r2SCAN+rVV10 run on CrPSeS3 (C2/m, monoclinic) finished: isochoric heat capacity C_V at T = 50 K = 27.6 J/(mol K), isochoric heat capacity C_V at T = 100 K = 67.2 J/(mol K), isochoric heat capacity C_V at T = 200 K = 111.0 J/(mol K), isochoric heat capacity C_V at T = 298 K = 128.4 J/(mol K), isochoric heat capacity C_V at T = 600 K = 143.4 J/(mol K), isochoric heat capacity C_V at T = 1000 K = 147.6 J/(mol K)